Crystal	Space group	Method	Result
Cr3Si-type Nb3Rh	-	PBEsol	conventional cell volume (Z = 2) 133.1 Å³
tetragonal Bi1 In2 Se1	I41/amd, No. 141	r2SCAN+rVV10	conventional cell volume (Z = 4) 437.8 Å³
NaI3Br3	Cm	r2SCAN+rVV10	conventional cell volume 996.2 Å³; number of atoms in the cell 28
CuAu-I GaAlAs2	-	r2SCAN+rVV10	conventional cell volume 90.48 Å³; number of formula units Z 1